{"formula": "CaIr2RhAl4", "sg": "R-3m", "xc": "PET-OMat-S (machine-learned potential)", "unit cell volume (hexagonal axes, 24 atoms) [Å³]": 409.9}
{"formula": "CaMg2P2", "sg": "P-3m1", "xc": "r2SCAN", "volume of the unit cell [Å³]": 107.8, "number of atoms in the cell": 5, "volume per atom [Å³]": 21.55}